First-principles data

PET-MAD-S 1.6 (machine-learned potential) gives cubic LiScAuTl (space group F4̄3m, No. 216) a volume of the unit cell (Z = 4) of 299.1 Å³.
r2SCAN meta-GGA predicts that ZnSeO3 (space group Pnma) has a volume of the unit cell (Z = 4) of 229.2 Å³ and a volume per atom of 11.46 Å³.
r2SCAN meta-GGA predicts that tetragonal AuI (space group P4₂/ncm, No. 138) has a cell volume V (Z = 4) of 274.4 Å³ and a volume per atom of 34.30 Å³.
MACE-MPA-0 (machine-learned potential) predicts that Zr2NbO6 (space group P-3m1) has a unit cell volume of 100.1 Å³ and a number of atoms in the cell of 9.
optPBE-vdW gives monoclinic In₄TeSe₂S (space group Cm, No. 8) a cell volume of 516.2 Å³ and a number of formula units Z of 2.
r2SCAN meta-GGA gives rhombohedral LiZr₂N₃ (space group R3̄m, No. 166) a unit-cell volume (hexagonal axes) of 414.0 Å³, a number of formula units Z of 6 and a volume per atom of 11.50 Å³.
r²SCAN+U gives CeMn(PO4)2 (space group P-3m1) a conventional cell volume of 154.4 Å³, a number of atoms in the cell of 12 and a volume per atom of 12.87 Å³.
PW91 predicts that CaPtF6 (space group R-3) has a unit-cell volume (hexagonal axes) of 387.6 Å³ and a number of formula units Z of 3.
r2SCAN meta-GGA predicts that hexagonal YRuP (space group P6̄2m, No. 189) has a unit cell volume of 152.8 Å³ and a number of formula units Z of 3.
SevenNet-0 (machine-learned potential) gives orthorhombic Sn₂GePb (space group Pmm2, No. 25) a cell volume (4 atoms) of 141.6 Å³.
GGA-PBEsol gives trigonal Ga₂NP (space group P3m1, No. 156) a unit cell volume (Z = 1) of 62.05 Å³.
r²SCAN+rVV10 gives monoclinic AgBiTe (space group C2/m, No. 12) a cell volume of 355.4 Å³ and a number of atoms in the cell of 12.
PET-OMat-S (machine-learned potential) predicts that orthorhombic Tl₄InP₃S₃ (space group Pmm2, No. 25) has a cell volume V (11 atoms) of 323.2 Å³.
optB88-vdW predicts that orthorhombic W₃Zn₂CdAl₆ (space group Fmmm, No. 69) has a cell volume V (Z = 4) of 748.6 Å³.
GGA-PBE predicts that tetragonal PrMn₄In₈ (space group I4/mmm, No. 139) has a volume of the conventional unit cell (Z = 2) of 550.2 Å³ and a volume per atom of 21.16 Å³.
LAK predicts that ScRuCuSn (space group F-43m) has a volume of the unit cell (16 atoms) of 272.5 Å³ and a volume per atom of 17.03 Å³.
r2SCAN meta-GGA predicts that monoclinic Be₂Al₂S₅ (space group C2, No. 5) has a cell volume V (18 atoms) of 328.7 Å³.
r2SCAN meta-GGA gives orthorhombic Ti₄CN₂ (space group Cmcm, No. 63) a cell volume V of 296.2 Å³ and a number of formula units Z of 4.
GGA-PBEsol predicts that Lu3AlO6 (space group R-3) has a unit-cell volume (hexagonal axes) of 735.6 Å³, a number of atoms in the cell of 60 and a volume per atom of 12.26 Å³.
r2SCAN meta-GGA predicts that tetragonal Ag₆GeSO₈ (space group I4₁/amd, No. 141) has a cell volume (Z = 4) of 890.4 Å³ and a volume per atom of 13.91 Å³.
GFN1-xTB (tight binding) gives cubic SiGe₇ (space group P4̄3m, No. 215) a unit cell volume (8 atoms) of 192.3 Å³ and a volume per atom of 24.04 Å³.
r2SCAN meta-GGA predicts that orthorhombic GaPO₄ (space group Cmm2, No. 35) has a volume of the unit cell of 3178 Å³ and a number of atoms in the cell of 144.
GGA-PBEsol predicts that tetragonal HgZnS₂ (space group I4̄2d, No. 122) has a unit cell volume of 353.4 Å³ and a number of formula units Z of 4.
MACE-MPA-0 (machine-learned potential) predicts that triclinic Cu₄SiGeS₆ (space group P1, No. 1) has a cell volume V (12 atoms) of 218.7 Å³.
SevenNet-l3i5 (machine-learned potential) gives orthorhombic Ta₂WB₄ (space group Immm, No. 71) a cell volume V of 143.3 Å³ and a number of formula units Z of 2.
r2SCAN meta-GGA predicts that tetragonal YbCoGa₅ (space group P4/mmm, No. 123) has a unit cell volume of 115.8 Å³ and a number of atoms in the cell of 7.
DFT-LDA gives orthorhombic Ga₄PAs₃ (space group Amm2, No. 38) a unit cell volume of 344.9 Å³, a number of formula units Z of 2 and a volume per atom of 21.55 Å³.
rev-vdW-DF2 gives Sn2S3Se (space group Cm) a unit cell volume of 286.4 Å³ and a number of formula units Z of 2.
PBEsol+D3(BJ) predicts that hexagonal Al₂GaB₃N₃P₃ (space group P6̄2m, No. 189) has a unit cell volume (12 atoms) of 164.4 Å³.
PET-MAD-S 1.6 (machine-learned potential) gives monoclinic BeHg₂Te₂Se (space group Cm, No. 8) a unit cell volume of 698.6 Å³, a number of atoms in the cell of 24 and a volume per atom of 29.11 Å³.
PET-OMAD-S+D3(BJ) (machine-learned potential) predicts that monoclinic Zn₆SSe₅ (space group Cm, No. 8) has a unit cell volume of 507.2 Å³ and a number of formula units Z of 2.
PBE+U gives monoclinic Ba₂CaV₃O₉ (space group C2/m, No. 12) a volume of the conventional unit cell (Z = 4) of 814.8 Å³.